Calculated properties

AuCuRb2F8 (No. 71) was studied in r2SCAN meta-GGA, where its formation energy equals -2.04 eV per atom.

Within r2SCAN+rVV10, Cs2NiWS4 (Fddd) is found to have a formation energy of -1.09 eV per atom.

Within r2SCAN meta-GGA, V3ScB8 (No. 191) is found to have a formation energy of -0.83 eV per atom.

LaAu4Zn9 (I4/mcm) was studied in r2SCAN meta-GGA, where its formation energy equals -0.39 eV per atom.

ordered TiIBr0.5Cl0.5 (No. 31) was studied in r2SCAN+U+rVV10, where its formation energy equals -1.33 eV per atom.

Sr2Zn2In2GaPb3 (C2) was studied in r2SCAN+rVV10, where its formation energy equals -0.31 eV per atom.

CdSrAsI (No. 166) was studied in DFT-LDA (remark: doubtful: it includes the strain energy of another functional's geometry), where its formation energy equals -1.15 eV per atom.

Within r2SCAN meta-GGA, BaAg2Sn (R-3m) is found to have a formation energy of -0.36 eV per atom.

ordered Al0.25In0.75S (No. 221) was studied in DFT (PBEsol), where its formation energy equals -0.45 eV per atom.

Within r2SCAN+U, a random alloy of Ta2V0.5Mg0.5O6 (P42/mnm) is found to have a formation energy of -3.13 eV per atom.

Within r2SCAN meta-GGA, SnCdCs2TeSe3 (No. 36) is found to have a formation energy of -0.96 eV per atom.

Within r2SCAN meta-GGA, Sc2Fe2C3 (C2/m) is found to have a formation energy of -0.27 eV per atom.

Pd2V3Ti3 (No. 155) was studied in r2SCAN meta-GGA, where its formation energy equals -0.27 eV per atom.

SnHgCu2Se4 (No. 111) was studied in r2SCAN+rVV10, where its formation energy equals -0.31 eV per atom.

Sc2Rh4ZnSn (R-3m) was studied in r2SCAN meta-GGA, where its formation energy equals -0.92 eV per atom.

Within r2SCAN meta-GGA, Co2YB2 (No. 139) is found to have a formation energy of -0.53 eV per atom.

Ga5InAs3Sb3 (No. 156) was studied in r2SCAN+D3(BJ)-ATM+SOC (remark: doubtful: it includes the strain energy of another functional's geometry), where its formation energy equals -0.28 eV per atom.

Within SCAN, Mo4As7P (P3m1) (remark: doubtful: it includes the strain energy of another functional's geometry) is found to have a formation energy of -0.23 eV per atom.

Within r2SCAN+rVV10, Ga2Ba3Sb4 (No. 15) is found to have a formation energy of -0.89 eV per atom.

GaIn5P4As2 (No. 1) was studied in DFT (PBEsol), where its formation energy equals -0.22 eV per atom.

Ba5Pt (Pmma) was studied in r2SCAN meta-GGA, where its formation energy equals -0.31 eV per atom.

Within r2SCAN+rVV10, C16H12CoN8 (P-1) is found to have a formation energy of 0.05 eV per atom.

Co7Ge (No. 225) was studied in BEEF-vdW, where its formation energy equals 0.01 eV per atom.

Within DFT (PBEsol), PtAu2AgIn2 (R3m) is found to have a formation energy of -0.06 eV per atom.

Within r2SCAN meta-GGA, olivine-type TbNaGeO4 is found to have a formation energy of -2.69 eV per atom.

GaMg3Ca4 (No. 123) was studied in r2SCAN meta-GGA, where its formation energy equals -0.18 eV per atom.

Within revTPSS, Al2Fe3 (No. 141) is found to have a formation energy of -0.20 eV per atom.

Within r2SCAN meta-GGA, MnLa2N3 (No. 71) is found to have a formation energy of -1.28 eV per atom.

zircon-type holmium vanadate was studied in r2SCAN meta-GGA, where its formation energy equals -3.32 eV per atom.

plumboselite (Pb3O5Se) (No. 36) was studied in r2SCAN+rVV10, where its formation energy equals -1.23 eV per atom.

La4PTe2Se (P2/m) was studied in HSE06 hybrid DFT, where its formation energy equals -1.97 eV per atom.

Pb7Sn7Si2 (No. 156) was studied in MS1 (remark: doubtful: it includes the strain energy of another functional's geometry), where its formation energy equals 0.22 eV per atom.